DFT results

compound & space group & theory & remark & bulk modulus [GPa] & observed \\
\hline
Sc2Pd8Zn2In3Ga & Immm & MACE-MPA-0 (machine-learned potential) & doubtful: it relaxed to a cell whose proportions differ from the given one's by over 8% & 110 & - \\
C5H8O5 & C2 & r²SCAN+rVV10 & - & 16 & - \\
KVOF4 & P2_1/c & r2SCAN & - & 21 & - \\
intermetallic TiCr2Pt9 & P4/mmm & r2SCAN & - & 243 & - \\
Si2S3O & C2 & PET-OMAD-S (machine-learned potential) & - & 28 & - \\
Cu & Fm-3m & HSE06 & - & 128 & bulk modulus 137 GPa (300 K) \\
KHgBr3 (potassium mercury bromide) & Pm-3m & PET-MAD-S 1.6 (machine-learned potential) & - & 28 & - \\
intermetallic ZrCu2Zn9 & I4_1/amd & r2SCAN & - & 119 & - \\
intermetallic Sr3LaAl8 & R3m & r2SCAN & - & 56 & - \\
Ga2WN4 (gallium tungsten nitride) & R-3 & r2SCAN & - & 168 & - \\
perovskite CaNbO3 & - & r2SCAN & - & 179 & - \\
Y4Ni3Pt & Pm & r2SCAN & - & 87 & - \\